[Boltzmann equation in r2SCAN+U] orthorhombic Ba₂LaCu₂NbO₈ (No. 46), temperature: 300 (remark: without scattering by spins): r2SCAN+U direction-averaged lattice thermal conductivity κ_L at 300 K = 3.67 W/(m·K), lowest directional κ_L at 300 K (r2SCAN+U, phonon BTE) = 2.24 W/(m·K), r2SCAN+U Boltzmann-transport phonon thermal conductivity anisotropy factor (highest/lowest direction) at T = 300 K = 1.97